First-principles data

| Crystal | Symmetry | Theory | Elastic constant (C46) [GPa] |
|---|---|---|---|
| BaSr2CaSe4 | P2/m | r²SCAN+rVV10 | 11.4 |